{"formula": "BiPSeSr₄", "sg": "I4mm", "xc": "vdW-DF-cx", "cell volume V [Å³]": 511.6, "number of formula units Z": 2}